We ran r²SCAN on LaAl11 (I41/amd, no. 141) and found that its bulk modulus is 81 GPa.
When Cu6MgO8 (Fm-3m, no. 225) is calculated with r²SCAN, the bulk modulus is 148 GPa.
When hexagonal BaAl2O4 (P63) is calculated with r2SCAN+rVV10, the bulk modulus is 94 GPa.
When TaNb2B4 (Immm, no. 71) is calculated with r²SCAN, the bulk modulus is 291 GPa.
When Ga2AlNP2 (I-4m2, no. 119) is calculated with GGA-PBEsol, the bulk modulus is 105 GPa.
When alpha-Li3AlF6 is calculated with r²SCAN, the bulk modulus is 67 GPa.
We ran r²SCAN on BaSnV2O8 (C2/m, no. 12) and found that its bulk modulus is 52 GPa.
We ran r²SCAN on Y2MnAl3 (P63/mmc, no. 194) and found that its bulk modulus is 79 GPa.
We ran r²SCAN on Zr2TiGa (P4/mmm, no. 123) and found that its bulk modulus is 102 GPa.
We ran r²SCAN on Rb2TeO4 (C2/m) and found that its bulk modulus is 28 GPa.
When La2CrVS6 (P21/c) is calculated with r²SCAN, the bulk modulus is 86 GPa.
We ran PET-OMat-S (machine-learned potential) on Li4MnNiGe2S8 (Amm2) and found that its bulk modulus is 43 GPa.